First-principles data

Q: What does r2SCAN+rVV10 give for ReAlSi (rhenium aluminum silicide) (Cm)?
A: The density-of-states mass of the electrons is 1.65 mₑ, the electron mass in the lightest direction is 0.27 mₑ, the electron mass in the heaviest direction is 1.06 mₑ, the electrons' distance to the next band at their edge is 1.40 eV, the density-of-states mass of the holes is 0.81 mₑ and the hole mass in the lightest direction is 0.21 mₑ.

Q: What does r2SCAN meta-GGA give for NaCa3Ag2P3 (sodium calcium silver phosphide) (Amm2)?
A: The density-of-states mass of the electrons is 0.17 mₑ, the electron mass in the lightest direction is 0.15 mₑ, the electron mass in the heaviest direction is 0.25 mₑ, the electrons' distance to the next band at their edge is 0.66 eV, the density-of-states mass of the holes is 0.39 mₑ and the hole mass in the lightest direction is 0.12 mₑ.

Task: estimate the r2SCAN+rVV10 result for InTeBr (P2_1/c).
Answer: density-of-states mass of the electrons 1.34 mₑ, electron mass in the lightest direction 0.45 mₑ, electron mass in the heaviest direction 2.15 mₑ, electrons' distance to the next band at their edge 0.07 eV, density-of-states mass of the holes 1.02 mₑ and hole mass in the lightest direction 0.36 mₑ

Q: What does r2SCAN+rVV10 give for BiCr3Se6 (C2/m)?
A: The density-of-states mass of the electrons is 1.13 mₑ, the electron mass in the lightest direction is 0.07 mₑ, the electron mass in the heaviest direction is 4.70 mₑ, the electrons' distance to the next band at their edge is 0.40 eV, the density-of-states mass of the holes is 0.62 mₑ and the hole mass in the lightest direction is 0.19 mₑ.

Task: estimate the r2SCAN+rVV10 result for Li8CuN3 (lithium copper nitride) (P6/mmm).
Answer: density-of-states mass of the electrons 0.72 mₑ, electron mass in the lightest direction 0.23 mₑ, electron mass in the heaviest direction 0.34 mₑ, electrons' distance to the next band at their edge 1.68 eV, density-of-states mass of the holes 2.46 mₑ and hole mass in the lightest direction 0.52 mₑ

Q: What does r2SCAN meta-GGA give for orthorhombic vanadium(V) oxide (Pmmn)?
A: The density-of-states mass of the electrons is 3.50 mₑ, the electron mass in the lightest direction is 1.89 mₑ, the electron mass in the heaviest direction is 8.27 mₑ, the electrons' distance to the next band at their edge is 0.17 eV, the density-of-states mass of the holes is 7.05 mₑ and the hole mass in the lightest direction is 1.52 mₑ.

Task: estimate the r2SCAN meta-GGA result for sodium bismuth fluoride (I4_1/a).
Answer: density-of-states mass of the electrons 3.78 mₑ, electron mass in the lightest direction 0.86 mₑ, electron mass in the heaviest direction 4.65 mₑ, electrons' distance to the next band at their edge 1.22 eV, density-of-states mass of the holes 10.62 mₑ and hole mass in the lightest direction 2.97 mₑ

Q: What does r2SCAN meta-GGA give for SrIn2P2 (strontium indium phosphide) (R-3m)?
A: The density-of-states mass of the electrons is 0.11 mₑ, the electron mass in the lightest direction is 0.09 mₑ, the electron mass in the heaviest direction is 0.13 mₑ, the electrons' distance to the next band at their edge is 1.05 eV, the density-of-states mass of the holes is 0.29 mₑ and the hole mass in the lightest direction is 0.08 mₑ.

Task: estimate the r2SCAN meta-GGA result for BaHfN2 (barium hafnium nitride) (P4/nmm).
Answer: density-of-states mass of the electrons 1.00 mₑ, electron mass in the lightest direction 0.22 mₑ, electrons' distance to the next band at their edge 0.14 eV, density-of-states mass of the holes 2.96 mₑ, hole mass in the lightest direction 0.61 mₑ and hole mass in the heaviest direction 3.61 mₑ

Task: estimate the r2SCAN+rVV10 result for Sn5S2Br6 (C2/m).
Answer: density-of-states mass of the electrons 0.87 mₑ, electron mass in the lightest direction 0.25 mₑ, electron mass in the heaviest direction 28.17 mₑ, electrons' distance to the next band at their edge 0.75 eV, density-of-states mass of the holes 3.09 mₑ and hole mass in the lightest direction 0.55 mₑ

Task: estimate the r2SCAN+rVV10 result for TlCrS2 (thallium chromium sulfide) (R3m).
Answer: density-of-states mass of the electrons 1.03 mₑ, electron mass in the lightest direction 0.46 mₑ, electron mass in the heaviest direction 0.56 mₑ, electrons' distance to the next band at their edge 1.81 eV, density-of-states mass of the holes 0.56 mₑ and hole mass in the lightest direction 0.27 mₑ

Task: estimate the r2SCAN meta-GGA result for indium(I) chloride (Fm-3m).
Answer: density-of-states mass of the electrons 0.80 mₑ, electron mass in the lightest direction in r2SCAN 0.31 mₑ, electron mass in the heaviest direction 0.31 mₑ, electrons' distance to the next band at their edge 2.43 eV, density-of-states mass of the holes 0.89 mₑ and hole mass in the lightest direction 0.36 mₑ

Task: estimate the r2SCAN+U+rVV10 result for RbCrO2 (rubidium chromium oxide) (R-3m).
Answer: density-of-states mass of the electrons 0.96 mₑ, electrons' least distance to the next band, among the states near their edge 1.71 eV, electron mass in the lightest direction 0.57 mₑ, electron mass in the heaviest direction 0.88 mₑ, electrons' distance to the next band at their edge 1.87 eV and density-of-states mass of the holes 7.70 mₑ

Q: What does r2SCAN+rVV10 give for Cr2NiSe2S2 (C2/m)?
A: The density-of-states mass of the electrons is 5.77 mₑ, the electron mass in the lightest direction is 1.64 mₑ, the electron mass in the heaviest direction is 3.33 mₑ, the electrons' distance to the next band at their edge is 0.54 eV, the density-of-states mass of the holes is 1.28 mₑ and the hole mass in the lightest direction is 0.29 mₑ.

Q: What does r2SCAN+rVV10 give for InGe2Se2Br3 (R3m)?
A: The density-of-states mass of the electrons is 4.31 mₑ, the electron mass in the lightest direction is 1.23 mₑ, the electron mass in the heaviest direction is 8.62 mₑ, the electrons' distance to the next band at their edge is 2.14 eV, the density-of-states mass of the holes is 5.43 mₑ and the hole mass in the lightest direction is 0.86 mₑ.

Task: estimate the r2SCAN meta-GGA result for LaPSe (P2_1/m).
Answer: density-of-states mass of the electrons 0.51 mₑ, electron mass in the lightest direction 0.32 mₑ, electron mass in the heaviest direction 0.66 mₑ, electrons' distance to the next band at their edge 0.68 eV, density-of-states mass of the holes 3.11 mₑ and hole mass in the lightest direction 1.67 mₑ

Task: estimate the r2SCAN+rVV10 result for SnLi3Sb3Te7 (R3).
Answer: density-of-states mass of the electrons 1.79 mₑ, electron mass in the lightest direction 0.14 mₑ, electron mass in the heaviest direction 0.23 mₑ, electrons' distance to the next band at their edge 0.29 eV, density-of-states mass of the holes 0.38 mₑ and hole mass in the lightest direction 0.16 mₑ

Task: estimate the r2SCAN meta-GGA result for ScTeI (Pmmn).
Answer: density-of-states mass of the electrons 1.65 mₑ, electron mass in the lightest direction 0.61 mₑ, electron mass in the heaviest direction 1.77 mₑ, electrons' distance to the next band at their edge 0.00 eV, density-of-states mass of the holes 0.77 mₑ and hole mass in the lightest direction 0.20 mₑ

Task: estimate the r2SCAN meta-GGA result for LiCaFeAs2 (P2/m).
Answer: density-of-states mass of the electrons 2.62 mₑ, electron mass in the lightest direction 1.13 mₑ, electron mass in the heaviest direction 6.05 mₑ, electrons' distance to the next band at their edge 0.46 eV, density-of-states mass of the holes 0.84 mₑ and hole mass in the lightest direction 0.41 mₑ

Q: What does r2SCAN meta-GGA give for lanarkite-type dilead molybdate?
A: The density-of-states mass of the electrons is 1.25 mₑ, the electron mass in the lightest direction is 0.69 mₑ, the electron mass in the heaviest direction is 1.78 mₑ, the electrons' distance to the next band at their edge is 0.33 eV, the density-of-states mass of the holes is 4.30 mₑ and the hole mass in the lightest direction is 1.37 mₑ.

Q: What does r2SCAN+rVV10 give for In2TeSe2 (R3m)?
A: The density-of-states mass of the electrons is 0.12 mₑ, the electron mass in the lightest direction is 0.126 mₑ, the electron mass in the heaviest direction is 0.127 mₑ, the electrons' distance to the next band at their edge is 1.94 eV, the density-of-states mass of the holes is 5.38 mₑ and the hole mass in the lightest direction is 0.962 mₑ.

Task: estimate the r2SCAN meta-GGA result for Sr2HgWO6 (strontium mercury tungsten oxide) (C2/m).
Answer: density-of-states mass of the electrons 0.43 mₑ, electron mass in the lightest direction 0.41 mₑ, electron mass in the heaviest direction 0.49 mₑ, electrons' distance to the next band at their edge 1.31 eV, density-of-states mass of the holes 1.62 mₑ and hole mass in the lightest direction 0.54 mₑ

Q: What does r2SCAN meta-GGA give for NaSnN (sodium tin nitride) (P6_3mc)?
A: The density-of-states mass of the electrons is 0.22 mₑ, the electron mass in the lightest direction is 0.22 mₑ, the electron mass in the heaviest direction is 0.24 mₑ, the electrons' distance to the next band at their edge is 1.47 eV, the density-of-states mass of the holes is 6.90 mₑ and the hole mass in the lightest direction is 0.53 mₑ.

Q: What does r2SCAN+rVV10 give for Na2CuP (sodium copper phosphide) (Cmcm)?
A: The density-of-states mass of the electrons is 0.44 mₑ, the electron mass in the lightest direction is 0.11 mₑ, the electron mass in the heaviest direction is 1.00 mₑ, the electrons' distance to the next band at their edge is 0.18 eV, the density-of-states mass of the holes is 1.05 mₑ and the hole mass in the lightest direction is 0.38 mₑ.